Computed values

| formula | symmetry | system | method | result |
|---|---|---|---|---|
| GeTe$_{2}$Se$_{2}$S$_{6}$O$_{18}$F$_{6}$ | P$\bar{1}$, triclinic | - | the Bethe-Salpeter equation (on r2SCAN's bands) | S$_{1}$ exciton binding energy (BSE) 1.439 eV; exciton singlet–triplet splitting 1527.2 meV; oscillator strength of the first bright exciton along its strongest polarization direction 0.6 per nm³; total oscillator strength f$_{tot}$ of the first bright exciton 0.21 per nm³; splitting between the lowest singlet and the first non-dark singlet 0.000 meV; splitting between the lowest singlet and the lowest bright exciton 0.000 meV |
| AlCd$_{4}$PTe$_{4}$ | F$\bar{4}$3m, cubic | - | r2SCAN+rVV10 | V/N 40.1 Å³/atom |
| AlNiLa | P$\bar{6}$2m, hexagonal | - | DFT-PBEsol | V/N 19.3 Å³/atom |
| Sn$_{6}$AgPd | R$\bar{3}$, rhombohedral | - | optPBE-vdW | DOS near E$_{F}$ (about ±0.2 eV) 0.456 states/eV per atom |
| BiZn2ScO6 | R3 | - | DFT-r2SCAN | E$_{hull}$ 32 meV per atom; cohesion energy 4.55 eV/atom; mass per unit volume 6.85 g/cm^3; DFT+SOC formation energy -1.872 eV/atom |
| Ba$_{3}$Nb$_{2}$O$_{18}$P$_{4}$ | P$\bar{1}$, triclinic | Ti substitutional on Nb (Ti$_{\mathrm{Nb}}$) | r2SCAN with HSE06 band edges | zero-phonon line energy E$_{ZPL}$ for capture of an electron by the defect with charge 0 3.30 eV; d$_{FC}$ (electron capture, initial charge state 0) 1.55 eV; average phonon energy for electron capture in charge state 0 74 meV; S (Huang–Rhys, lower bound) for e⁻ capture at q = 0 21.0; classical barrier height E$_{b}$ for radiationless electron capture at defect charge 0 0.49 eV; emission peak energy for radiative electron capture in charge state 0 1.75 eV |
| ordered Sn$_{0.375}$Si$_{0.625}$ | Cm, monoclinic | - | MACE-MPA-0 (machine-learned potential) | V/N 25.5 Å³/atom |
| Sn$_{2}$Al$_{2}$Ca$_{2}$O$_{9}$ | Pbcn, orthorhombic | N substitutional on O (N$_{\mathrm{O}}$), Wyckoff 4c, x = 0, y = 0.47, z = 0.25 | r2SCAN with HSE06 band edges | number of singly occupied orbitals in the +1 charge state 2; number of singly occupied orbitals in the 0 charge state 1; number of singly occupied orbitals in the -1 charge state 0.00 |
| Mo$_{2}$Hg$_{2}$O$_{7}$ | P$\bar{1}$, triclinic | - | DFT-r2SCAN | mean energy of the longitudinal polar phonons 50 meV |
| K$_{5}$PO$_{4}$F$_{2}$ | Amm2, orthorhombic | - | DFT-r2SCAN | E$_{f}$ -2.52 eV/atom |
| RhMnGeO$_{6}$ | P4$_{2}$nm, tetragonal | - | DFT-HSE06 | max abs(m) in Mn atomic spheres 2.62 Bohr magnetons; max abs(m) in Rh atomic spheres 0.55 Bohr magnetons |
| Cs3NaTe | Pm-3m | - | DFT-HSE06 | calculated bandgap 0.58 eV |